Calculated properties

DFT-PBEsol run on RbMnS2 in I-4m2, #119, on the lattice of RbMnSe2 finished: orbital magnetic moment of the most magnetic element = -0.001 μ_B
DFT-r2SCAN run on Y4Ga2O9 in P21/c, #14, at 300 K finished: lattice thermal conductivity along the a axis = 3.1 W/mK, κ_L along b = 2.8 W/mK, lattice part of the thermal conductivity along c = 2.6 W/mK
r2SCAN+U run on Ba3Fe2TiO9 in P63mc, #186 finished: E above hull = 10 meV per atom, crystallographic density D_x = 6.07 g/cm³
DFT-r2SCAN run on ordered K0.5Li0.5C in Pmmn, #59 finished: crystallographic density D_x = 1.75 g/cm³, decomposition energy ΔE_d (compound minus competing phases) = 68 meV per atom, cohesive energy (E_coh) = 4.41 eV/atom
DFT-r2SCAN run on ordered ScMg0.75Zn0.25 in P4/mmm, #123 finished: average volume of scandium atoms by Bader partitioning = 16.7 Å^3, average volume of magnesium atoms by Bader partitioning = 26.2 Å^3, average volume of zinc atoms by Bader partitioning = 30.7 Å^3
r2SCAN+rVV10 run on C18H15BrF3NO in P1 finished: electron effective mass along a direction 4° from [100] = 1.1 m0, electron m* at 17° relative to the a–b plane normal = 5.1 m0, electron effective mass at 16° from the b axis = 8.8 m0
DFT-HSE06 run on ordered Na0.5Li0.5VO3 in C2/c, #15 finished: calculated band gap = 4.72 eV
DFT-HSE06 run on PdAu12Ag3 in P4/mmm, #123, neutral gold antisite on the silver site (site 2 of 2), 32-atom cell, from the pure elements (remark: doubtful: it includes the strain energy of another functional's geometry) finished: formation energy = 0.17 eV